Calculated properties

r2SCAN+rVV10 predicts that magnesium fluoride (110) deposited on aluminum (100) (remark: an idealized interface; this method failed its lab check) has a relaxed-ion inverse interface capacitance of -2.4 m²/F and an excess equivalent oxide thickness Δt_eq with ions relaxed in the field of -0.8 Å.
r2SCAN+rVV10 predicts that I-42d SiO2(001) on Im-3m Nb(100) (remark: an idealized interface; this method failed its lab check) has a relaxed-ion inverse interface capacitance of -2.7 m²/F and an excess equivalent oxide thickness Δt_eq with ions relaxed in the field of -0.9 Å.